DFT results

## orthorhombic MoSi3C4 (Fmm2, no. 42), Aem2 ordered phase
vdW-DF2 results
remark: doubtful: it includes the strain energy of another functional's geometry
relative energy E_rel (reference: Pmm2 ordering): 52.36 meV/atom

## orthorhombic ordered Zn0.75Hg0.25Se (Pmm2, no. 25), Pm ordered phase
SevenNet-0 (machine-learned potential) results
relative energy E_rel (reference: Pmm2 ordering): 0.000 meV/atom